First-principles data

TiAl2 in P6/mmm by HSE06 hybrid DFT -> calculated band gap 0.00 eV